Simulation summary

We ran r2SCAN+U on LiMn₃H₆Se₈O₂₄ (R3̄) and found that its VB effective density of states at room temperature is 8.1e+20 cm⁻³, its energy offset ΔE to the next same-spin valence band is 0.00 eV and its separation of the valence-band edges of the two spin channels is 0.71 eV.
We ran r2SCAN + spin-orbit coupling on ZnCd₅O₆ (C2/m) (remark: The undoped crystal's own electrons and holes change the coefficient by 10 μV/K or more up to 10¹⁹ per cm³ at 300 K, up to 10²⁰ at 600 K and up to 10²⁰ at 900 K, and the second set's often at heavier doping and lower temperature too. Those values, of which some even have their sign reversed, hang on the gap, and on giving electrons and holes the same relaxation time. r2SCAN usually makes a gap too narrow. HSE06 gives these bands a gap of 1.02 eV) and found that its Seebeck coefficient at zero doping and 300 K with 1/τ(E) ∝ DOS(E) is -265 μV K⁻¹, its Seebeck coefficient at zero doping and 600 K with 1/τ(E) ∝ DOS(E) is -128 μV K⁻¹ and its Seebeck coefficient at zero doping and 900 K with 1/τ(E) ∝ DOS(E) is -94 μV K⁻¹.